Computed values

formula, space group, method, result
BiKO₇Zn₄, "P6₃mc, hexagonal", DFT-r2SCAN, "electrons per atom (filled shells, K 3p) 6.0; band centre from the valence band top (filled shells, K 3p) -12.00 eV; electrons per atom (filled shells, Bi 6s) 1.0; band centre from the valence band top (filled shells, Bi 6s) -9.14 eV; electrons per atom (filled shells, Bi 6p) 1.1; band centre from the valence band top (filled shells, Bi 6p) -4.32 eV"
Ta4Nb3W2, C2/m, DFT-r2SCAN, "electrons per atom (filled shells, Ta 5d) 4.0; band centre from the Fermi level (filled shells, Ta 5d) -1.77 eV; electrons per atom (filled shells, Nb 4d) 4.3; band centre from the Fermi level (filled shells, Nb 4d) -1.85 eV; electrons per atom (filled shells, W 5d) 4.9; band centre from the Fermi level (filled shells, W 5d) -2.08 eV"
Al₆Ba₂GaPd, "R3̄m, rhombohedral", DFT-r2SCAN, "electrons per atom (filled shells, Ba 5p) 6.0; band centre from the Fermi level (filled shells, Ba 5p) -14.29 eV; electrons per atom (filled shells, Pd 4d) 9.4; band centre from the Fermi level (filled shells, Pd 4d) -4.70 eV; electrons per atom (filled shells, Ga 4s) 1.1; band centre from the Fermi level (filled shells, Ga 4s) -6.42 eV"
AsCl₆Fr, "C2/c, monoclinic", r2SCAN+rVV10, "electrons per atom (filled shells, As 4s) 1.4; band centre from the valence band top (filled shells, As 4s) -12.20 eV; electrons per atom (filled shells, As 4p) 2.4; electrons per atom (filled shells, Cl 3p) 5.3; band centre from the valence band top (filled shells, Cl 3p) -1.55 eV"
Ca₂Ni₃PdSn₄, "P4̄m2, tetragonal", DFT-r2SCAN, "electrons per atom (filled shells, Sn 5p) 3.1; band centre from the Fermi level (filled shells, Sn 5p) -2.95 eV"
Pd₇SnTe₂, "I4/mmm, tetragonal", DFT-r2SCAN, "electrons per atom (filled shells, Pd 4d) 9.3; band centre from the Fermi level (filled shells, Pd 4d) -3.04 eV; electrons per atom (filled shells, Sn 5s) 1.4; band centre from the Fermi level (filled shells, Sn 5s) -8.18 eV; electrons per atom (filled shells, Sn 5p) 2.5; band centre from the Fermi level (filled shells, Sn 5p) -4.19 eV"
Bi₂Co₂HfTi, "Pm, monoclinic", DFT-r2SCAN, "electrons per atom (filled shells, Bi 6s) 1.6; band centre from the valence band top (filled shells, Bi 6s) -11.48 eV; electrons per atom (filled shells, Bi 6p) 3.7; band centre from the valence band top (filled shells, Bi 6p) -3.40 eV"
GdGe₂Ru₂, "I4/mmm, tetragonal", DFT-r2SCAN, "electrons per atom (filled shells, Gd 5d) 1.9; band centre from the Fermi level (filled shells, Gd 5d) -2.67 eV; electrons per atom (filled shells, Gd 4f) 7.1; band centre from the Fermi level (filled shells, Gd 4f) -5.43 eV; electrons per atom (filled shells, Ru 4d) 7.5; band centre from the Fermi level (filled shells, Ru 4d) -2.22 eV"
Ca2Co2Ge2C, C2/m, DFT-r2SCAN, "electrons per atom (filled shells, C 2p) 3.4; band centre from the Fermi level (filled shells, C 2p) -3.93 eV"
Sc2Mn2C3, C2/m, DFT-r2SCAN, "electrons per atom (filled shells, Sc 3d) 1.8; electrons per atom (filled shells, Mn 3d) 5.7; band centre from the Fermi level (filled shells, Mn 3d) -2.96 eV; electrons per atom (filled shells, C 2p) 3.4; band centre from the Fermi level (filled shells, C 2p) -3.78 eV"
LaNiP₂Pd, "P4/nmm, tetragonal", DFT-r2SCAN, "electrons per atom (filled shells, La 5d) 2.3; electrons per atom (filled shells, La 4f) 0.2; band centre from the Fermi level (filled shells, La 4f) -2.33 eV; electrons per atom (filled shells, Ni 3d) 8.8; band centre from the Fermi level (filled shells, Ni 3d) -2.67 eV; electrons per atom (filled shells, Pd 4d) 9.2"
K2Dy2NpSe6, C2/m, r2SCAN+rVV10, "electrons per atom (filled shells, K 3p) 6.0; band centre from the valence band top (filled shells, K 3p) -13.09 eV; electrons per atom (filled shells, Dy 5d) 1.8; electrons per atom (filled shells, Np 6d) 2.3; electrons per atom (filled shells, Np 5f) 3.9; band centre from the valence band top (filled shells, Np 5f) -0.48 eV"
IrLa₄Se₂Te, "P2/m, monoclinic", r2SCAN+rVV10, "electrons per atom (filled shells, La 5d) 2.1; band centre from the Fermi level (filled shells, La 5d) -2.83 eV; electrons per atom (filled shells, La 4f) 0.2; band centre from the Fermi level (filled shells, La 4f) -2.40 eV; electrons per atom (filled shells, Ir 5d) 8.0; band centre from the Fermi level (filled shells, Ir 5d) -2.47 eV"
C₂Hf₄SSn, "P6̄m2, hexagonal", DFT-r2SCAN, "electrons per atom (filled shells, C 2p) 3.3; band centre from the Fermi level (filled shells, C 2p) -3.99 eV; electrons per atom (filled shells, S 3p) 4.6; band centre from the Fermi level (filled shells, S 3p) -5.66 eV"
AuBaGa₂Ir, "P4/mmm, tetragonal", DFT-r2SCAN, "electrons per atom (filled shells, Ga 4s) 1.4; band centre from the Fermi level (filled shells, Ga 4s) -6.59 eV; electrons per atom (filled shells, Ga 4p) 2.2; band centre from the Fermi level (filled shells, Ga 4p) -3.14 eV"
La₃S₂Sb, "Immm, orthorhombic", r2SCAN+rVV10, "electrons per atom (filled shells, La 5d) 2.0; electrons per atom (filled shells, La 4f) 0.2; band centre from the Fermi level (filled shells, La 4f) -2.26 eV; electrons per atom (filled shells, Sb 5s) 1.4; band centre from the Fermi level (filled shells, Sb 5s) -9.36 eV; electrons per atom (filled shells, Sb 5p) 3.6"